Simulation summary

[DFT (r2SCAN)] Ba3Ti3O6(BO3)2 (No. 189), neutral V_Ba, barium chemical potential at its upper limit: change in net magnetic moment = 0.0 Bohr magnetons
[DFT (r2SCAN)] La2ZnO4 (No. 62), neutral V_Zn, zinc chemical potential at its upper limit: change in net magnetic moment = 0.0 Bohr magnetons